compound	symmetry	functional	result
ZnCdSSe	P3m1, No. 156	Stillinger-Weber (force field)	unit cell volume 189.7 Å³; number of atoms in the cell 8
HfMgSc₂	Pmmn, No. 59	r2SCAN meta-GGA	unit cell volume (8 atoms) 185.3 Å³
LaSb2	Cmce	MACE-MPA-0 (machine-learned potential)	unit cell volume 744.4 Å³; number of formula units Z 8
Ru₃TiSc₂Si₃	Amm2, No. 38	DFT (PBEsol)	unit cell volume (Z = 2) 263.7 Å³; volume per atom 14.65 Å³
AgCrTiS4	I212121	r2SCAN meta-GGA	unit cell volume 538.4 Å³; number of formula units Z 4
CrPdNi2	F222	MACE-MPA-0 (machine-learned potential)	unit cell volume 201.3 Å³; number of formula units Z 4
In₉LaCa₂	I4/mmm, No. 139	SevenNet-l3i5 (machine-learned potential)	unit cell volume 1292 Å³; number of atoms in the cell 48
VHfAlO₆	P2/c, No. 13	r2SCAN meta-GGA	unit cell volume 356.0 Å³; number of formula units Z 4; volume per atom 9.890 Å³
AlCo₃U₂	P6₃/mmc, No. 194	r2SCAN meta-GGA	unit cell volume 175.0 Å³; number of formula units Z 2
Au₃V	P4/nmm, No. 129	r²SCAN+SOC	unit cell volume (Z = 2) 131.3 Å³
SnSr₂Te₃	P3̄m1, No. 164	HSE06 hybrid DFT	unit cell volume 216.0 Å³; number of formula units Z 1; volume per atom 36.00 Å³
MgGaInO₄	R3m, No. 160	SevenNet-0 (machine-learned potential)	unit cell volume (hexagonal axes, 21 atoms) 253.0 Å³; volume per atom 12.05 Å³
Fe₅TaTi₄	P4/mmm, No. 123	r2SCAN meta-GGA	unit cell volume 130.8 Å³; number of formula units Z 1
Mg₂CaNP	P4/mmm, No. 123	PET-OMAD-S (machine-learned potential)	unit cell volume (Z = 1) 81.78 Å³
Ti₂MnZnO₆	R3, No. 146	r²SCAN+U	unit cell volume (hexagonal axes) 315.6 Å³; number of formula units Z 3
BiLu₃O₄Br₄	I4mm, No. 107	rVV10	unit cell volume (24 atoms) 491.0 Å³; volume per atom 20.46 Å³